{"compound": "NiO2 (nickel(IV) oxide)", "space_group": "R-3m, no. 166", "method": "r2SCAN+D3(BJ)", "cell volume V (hexagonal axes) [Å³]": 88.39, "number of formula units Z": 3}
{"compound": "BaCa2Mg2Sn2", "space_group": "R-3m, no. 166", "method": "DFT-r2SCAN", "cell volume V (hexagonal axes) [Å³]": 652.9, "number of formula units Z": 3, "volume per atom [Å³]": 31.09}
{"compound": "RuZn4Cd2", "space_group": "I4/mmm, no. 139", "method": "DFT-HSE06", "cell volume (14 atoms) [Å³]": 241.0}
{"compound": "NiAs-type aluminium arsenide", "space_group": "P63/mmc, no. 194", "method": "GFN1-xTB (tight binding)", "remark": "doubtful: it relaxed to a cell whose proportions differ from the given one's by over 8%", "volume of the conventional unit cell (Z = 2) [Å³]": 66.94}